DFT results

PbCoPaO5 [C2/c] by r2SCAN+U => average on-site plus induced spin moment μs per Co 4 Bohr magnetons